Simulation summary

Sr2Ca6Ni (Fm-3m) by r2SCAN meta-GGA → unscreened plasma energy of the conduction electrons 3.05 eV, lowest plasmon frequency 4.48 eV, width of the transparency window above the plasmon 0.00 eV, plasmonic quality factor −ε_1/ε_2 at 633 nm 1.2, solar energy absorption of an opaque layer 32 %, light transmittance τ_v of a 10 nm layer 54 %
Rh3Zn2Ga (Cmmm) by r2SCAN meta-GGA → unscreened plasma energy of the conduction electrons 6.32 eV, minimum unscreened plasma energy over polarizations 6.24 eV, lowest plasmon frequency 19.14 eV, solar energy absorption of an opaque layer 40 %, light transmittance τ_v of a 10 nm layer 28 %, width of the energy range where the principal components of Re ε differ in sign 0.00 eV
SrSc2Pt3 (P4/mmm) by r2SCAN meta-GGA → unscreened plasma energy of the conduction electrons 5.78 eV, minimum unscreened plasma energy over polarizations 4.74 eV, lowest plasmon frequency 11.51 eV, plasmonic quality factor −ε_1/ε_2 at 633 nm 0.53, solar energy absorption of an opaque layer 38 %, light transmittance τ_v of a 10 nm layer 39 %
ScZrNiCu (F-43m) by r2SCAN meta-GGA → unscreened plasma energy of the conduction electrons 3.77 eV, lowest plasmon frequency 13.81 eV, solar energy absorption of an opaque layer 43 %, light transmittance τ_v of a 10 nm layer 35 %, average imaginary part of the interband relative permittivity (800–2500 nm) 30